When tetragonal Ag2Ba2F2SeTe (P4mm) is calculated with r²SCAN, the unit cell volume (Z = 1) is 190.4 Å³.
When rhombohedral O3RuTi (R-3) is calculated with r²SCAN, the unit cell volume (hexagonal axes) is 311.6 Å³ and the number of formula units Z is 6.